* ZnMoO4 (P2/c): r2SCAN optical dielectric constant 5.46, ε<sub>ion</sub> 14.3, index of refraction 2.34, linear birefringence 0.237, R (below E<sub>g</sub>) 0.161, α<sub>e</sub> 9.33 Å³ per formula unit